r²SCAN+rVV10 with HSE06 band edges predicts that NbRh3(100)/Ca3Ti2O7(100) (remark: this method failed a lab check: a barrier's change between two metals on one substrate) has an electron barrier of 0.260 eV and a hole barrier of 3.77 eV. r²SCAN with HSE06 band edges predicts that ZnO(000-1) with a Rh2Sn overlayer (remark: this method failed its lab check) has an electron barrier of 0.43 eV and a hole barrier of 2.07 eV. r²SCAN+rVV10 with HSE06 band edges gives Al3Sc(111)/wurtzite-structured BeO(10−10) an electron barrier of 4.70 eV. r²SCAN+rVV10 with HSE06 band edges predicts that Fm-3m Au(110) on R-3m CaGa2As2(11-20) (remark: this method failed a lab check: a barrier's change between two metals on one substrate) has an electron barrier of 0.772 eV and a hole barrier of -0.369 eV.